At the r2SCAN+rVV10 level, 99Ru Mössbauer spectroscopy of KRuBr₅ [#2] shows a ⟨δ⟩ relative to Ru metal of -0.50 mm/s.
According to r2SCAN meta-GGA, 99Ru Mössbauer spectroscopy of Ta₄Ru₅Rh [#12] has a ⟨δ⟩ relative to Ru metal of -0.04 mm/s.